Calculated properties

1. hexagonal La₂O₃ (P3̄m1, #164), oxygen-site nitrogen (N_O): r2SCAN (remark: N_O(+4) may not be converged; N_O(+3) may not be converged) metastable transition level above valence band (+4/+3) 0.91 eV
2. zinc-blende CdTe, defect pair of tellurium-site chlorine and a tellurium vacancy (Cl_Te–V_Te): r2SCAN (remark: the host may rearrange around Cl_Te–v_Te(-1)) metastable transition level above valence band (0/-1) 0.99 eV
3. HfO2 (Pca21), interstitial O: r2SCAN (remark: the host may rearrange around O_i(+2)) metastable transition level above valence band (+2/+1) 0.03 eV
4. HfZrO₄ (Pc, #7), defect pair of oxygen-site fluorine and hafnium-site magnesium (F_O–Mg_Hf), an ordered alloy: HSE06 metastable transition level above valence band (0/-1) 0.79 eV, metastable transition level below conduction band (0/-1) 4.79 eV
5. monoclinic ZrO2 (P21/c), C on O's site next to Ta on Zr's site: HSE06 metastable transition level above valence band (+6/+5) 1.23 eV, metastable transition level below conduction band (+6/+5) 3.98 eV, metastable transition level above valence band (+5/+4) 2.92 eV, metastable transition level below conduction band (+5/+4) 2.29 eV, metastable transition level above valence band (+4/+3) 2.55 eV, metastable transition level below conduction band (+4/+3) 2.66 eV
6. alpha-quartz GeO2 (P3121), Al on Ge's site next to Y on Ge's site: r2SCAN (remark: Al_Ge–Y_Ge can rearrange into a lower defect; the host may rearrange around Al_Ge–Y_Ge(+2)) metastable transition level above valence band (+2/+1) -0.44 eV
7. anatase TiO₂ (I4₁/amd, #141), defect pair of a titanium vacancy and interstitial hydrogen (V_Ti–Hᵢ): r2SCAN (remark: the host may rearrange around v_Ti–H_i(+1); the host may rearrange around v_Ti–H_i(0)) metastable transition level above valence band (+1/0) 1.26 eV
8. β-Ga₂O₃, defect pair of oxygen-site nitrogen and gallium-site zirconium (N_O–Zr_Ga): r2SCAN metastable transition level above valence band (+4/+3) -0.12 eV
9. bromellite (BeO), defect pair of beryllium-site boron and beryllium-site boron (B_Be–B_Be): HSE06 (remark: B_Be–B_Be(-6) has rearranged away from the named sites; some electrons of B_Be–B_Be(-6) may be the host's own; B_Be–B_Be(-6) may not be converged) metastable transition level above valence band (-5/-6) 7.99 eV, metastable transition level below conduction band (-5/-6) 1.59 eV
10. θ-Al2O3 (C2/m), Hf on Al's site next to Si on Al's site: HSE06 metastable transition level above valence band (+2/+1) 5.26 eV, metastable transition level below conduction band (+2/+1) 1.31 eV, metastable transition level above valence band (+1/0) 4.47 eV, metastable transition level below conduction band (+1/0) 2.10 eV